Simulation summary

[r2SCAN meta-GGA] Ni2IrZn6 in P-3m1: volume = 12.8 Å³/atom
[r2SCAN meta-GGA] PdCuAu2 in No. 123: unscreened plasma energy of free electrons = 6.76 eV, least unscreened plasma energy over polarisations = 6.63 eV, plasmonic quality −ε1/ε2 at 633 nm = 0.70, sunlight absorbed by an opaque piece = 30 %, daylight through a 10 nm film = 32 %, width of hyperbolic range = 0.00 eV